crystal, space group, theory, unit-cell volume [Å³], number of formula units Z, volume per atom [Å³]
BaSr₃S₄, Pm3̄m, AM05, 228.3, 1, 28.53